Computed values

CuSeO3 [P21/c], at 600 K by r²SCAN+rVV10 → median speed (heat carriers along the best direction) 2.0 km/s, median lifetime (heat carriers along the best direction) 4.8 ps
Dion–Jacobson Nb2BiCsO7, T = 300 K by r²SCAN → median speed (heat carriers along the worst direction) 1.8 km/s, median lifetime (heat carriers along the worst direction) 19 ps
hexagonal ordered W0.75Mo0.25Se2 [P-6m2], T = 600 K by r²SCAN+rVV10 → median speed (heat carriers along the best direction) 2.2 km/s, median lifetime (heat carriers along the best direction) 22 ps
trigonal ordered Mg0.5Hg0.5S [P3m1], T = 300 K by r²SCAN → median speed (heat carriers along the best direction) 2.3 km/s, median lifetime (heat carriers along the best direction) 4.3 ps
rhombohedral LaRbO2 [R-3m], T = 300 K by r²SCAN → median speed (heat carriers along the best direction) 2.0 km/s, median lifetime (heat carriers along the best direction) 5.1 ps
demicheleite-(I) (bismuth sulfoiodide), T = 300 K by r²SCAN+rVV10 → median speed (heat carriers along the worst direction) 0.72 km/s, median lifetime (heat carriers along the worst direction) 12 ps
beta-lead(II) oxide, T = 300 K by r²SCAN+rVV10 → median speed (heat carriers along the best direction) 1.6 km/s, median lifetime (heat carriers along the best direction) 7.7 ps
triclinic SrAgS2O8 [P-1], T = 300 K by r²SCAN → median speed (heat carriers along the best direction) 1.9 km/s, median lifetime (heat carriers along the best direction) 2.1 ps